First-principles data

rhombohedral Sb2Te3 (R-3m), O on Te's site, site 3a at 0 0 0, in the growth that favours it most / r²SCAN+rVV10 with HSE06 band edges (remark: further charges may be stable) / formation energy at the VBM for charge state -2: 1.57 eV
tetragonal HfO₃Sr / the Bethe-Salpeter equation (on r²SCAN's bands) / S_1 exciton binding energy (BSE): 0.629 eV / first bright exciton energy above S_1: 174 meV / energy spacing from the lowest singlet exciton (S_1) to the first nondark one: 174 meV / total oscillator strength of the lowest bright exciton: 1.11 per nm³ / oscillator strength f of the lowest-energy bright exciton, maximized over light polarization: 3.3 per nm³ / singlet–triplet exchange splitting of the lowest exciton: 56.1 meV
orthorhombic B₃Ba₅CNO₉ (C222₁, #20) / DFT (r2SCAN) / bandgap pressure coefficient α_P: -19.6 meV/GPa / calculated hydrostatic deformation potential of the gap (dE_g/dlnV): 1.29 eV / calculated direct band gap deformation potential ∂E_g,dir/∂ln V: 1.36 eV / bulk modulus: 66.0 GPa
niocalite Ca₇FNbO₁₇Si₄ / DFT (r2SCAN) / largest thickness-shear coupling k²: 7.9 % / largest effective transverse piezoelectric coefficient of a clamped film: 0.67 C/m² / max. energy harvesting FoM: 3.9 GPa
NbRhGe (Pnma), (210) surface / DFT (r2SCAN) / work function Φ: 4.59 eV
rhombohedral B₄CeO₁₂V₃ (R32, #155) / r²SCAN+U shifted to the HSE06 gap / optical absorption edge at 1 μm⁻¹ (direct transitions only): 2.97 eV / calculated absorption onset relative to the band gap: 0.01 eV / optical absorption edge at 10 μm⁻¹ (direct transitions only): 5.59 eV / absorption coefficient at 589 nm from direct transitions: 0.00 per μm / ideal solar conversion efficiency of a 0.5 micron thick PV cell without phonon-assisted absorption: 2.0 %
monoclinic AsSbTe₃ (C2/m, #12) / r²SCAN+rVV10 / m_e* at 40° from a: 0.081 mₑ / electron effective mass along the b axis: 0.75 mₑ / electron effective mass m_e* at 40° from the (001) normal: 1.3 mₑ
monoclinic cesium potassium cobalt bromide CsKCoBr₄ (P2₁/m, #11) / r²SCAN+U+rVV10 / magnetization M: 0.00 μB per atom
trigonal AsCl₆KRb (P312, #149) / r²SCAN+rVV10 / principal component of the electric field gradient at the chlorine site: 22.2 ×10²¹ V/m² / η_Q(Cl): 0.09 / magnitude of e²qQ/h at the Cl site: 43.9 MHz / highest NQR transition frequency for Cl: 22.0 MHz
hexagonal Ni-Rh-Cu compound Ni₃Rh₃Cu (P6₃/m, #176) / DFT (r2SCAN) / electronic density of states at the Fermi level N(E_F): 1.13 per eV per atom
2H-MoS₂, (Se_S + V_S) complex / hybrid DFT (HSE06) (remark: shallow levels aren't counted) / maximum stable charge: 0 e
tetragonal calcium lanthanum oxide CaLa₂O₂ (I4/mmm, #139) / r²SCAN+rVV10 / magnetization M: 0.23 μB per atom
cubic magnesium zirconium nitride MgZr₃N₄ (Pm3̄m, #221), spin-orbit: if heavy / DFT (r2SCAN) / r2SCAN square-wire resistivity ρ (w = 8 nm, T = 300 K, any SOC correction included): 25.7 micro-ohm cm
tetragonal molybdenum palladium nickel germanide MoPdNi₂Ge₂ (P4mm, #99), uniaxially strained by -0.5% along [001] / DFT (PBEsol) (remark: without LO-TO splitting) / ω_max(Γ): 291 cm-1
hexagonal SSb₃Zr₅ (P6₃/mcm, #193), evaluated at temperature T = 600 K / DFT (r2SCAN) / frequency ω at which the normalized cumulative κ_L reaches 50%: 67 cm-1 / frequency ω at which the normalized cumulative κ_L reaches 90%: 167 cm-1
rhombohedral lanthanum scandium aluminum oxide La₂ScAlO₆ (R3̄, #148) / PET-OMat-S (machine-learned potential) / lowest zone-center optical phonon frequency (negative if imaginary): 55.72 cm-1 / direction-averaged lattice contribution to the thermal conductivity at room temperature: 2.689 W/m-K / in-plane (⊥ c) lattice thermal conductivity at room temperature: 2.458 W/m-K / lattice thermal conductivity in the c direction at room temperature: 3.150 W/m-K / average lattice thermal conductivity of the isotopically pure crystal at room temperature: 2.690 W/m-K